DFT results

compound  symmetry  method  hydrogen 1s occupation number per atom  VBM-referenced center of mass of the occupied H 1s partial DOS [eV]
CH₆MnN₁₀  P2₁/c, no. 14  r2SCAN+rVV10  0.5  -7.12